We ran DFT-r2SCAN on RbYSSe in R3m and found that its cell volume V (hexagonal axes, Z = 3) is 348.0 Å³. When PtGaSi in P4/nmm is calculated with DFT-PBEsol, the cell volume V is 99.32 Å³ and the number of formula units Z is 2. We ran DFT-r2SCAN on YbHCl in P4/nmm and found that its cell volume V (6 atoms) is 96.96 Å³ and its volume per atom is 16.16 Å³. When hexagonal close-packed magnesium is calculated with LAK, the cell volume V is 44.62 Å³ and the number of atoms in the cell is 2. When In3NP2 in Imm2 is calculated with r²SCAN+D3(BJ)-ATM, the cell volume V is 260.1 Å³ and the number of atoms in the cell is 12. When NaAcSbH in P-6m2 is calculated with DFT-r2SCAN, the cell volume V (4 atoms) is 94.96 Å³ and the volume per atom is 23.74 Å³. When InAl3S4 in P6_3mc is calculated with DFT (LDA), the cell volume V is 346.8 Å³ and the number of formula units Z is 2. When CuFeF6 in P21/c is calculated with r²SCAN+U, the cell volume V (16 atoms) is 183.0 Å³.